Simulation summary

In2Se2S [I4_1md, No. 109], H_{i} center, in the growth environment that most promotes this defect | r2SCAN+rVV10 with HSE06 band edges | defect formation energy ΔH_D,q (q = +1, E_F = E_V) -0.13 eV | defect formation energy ΔH_D,q (q = -1, E_F = E_V) 3.39 eV
AgOsF6 [R-3, No. 148] | r²SCAN | effective mass of electrons 20.00 m_0